DFT results

| Formula | Method | Remark | Result |
|---|---|---|---|
| Ga (010) coating on Si2N2O (110) | r2SCAN+rVV10 with HSE06 band edges | - | n-type Schottky barrier 4.12 eV |
| monolayer PtTe2 on AuIn2(111) | r2SCAN+rVV10 with HSE06 band edges | this method failed a lab check: a barrier's change between two contacts, against spectra | n-type Schottky barrier 0.673 eV; p-type Schottky barrier -0.0216 eV |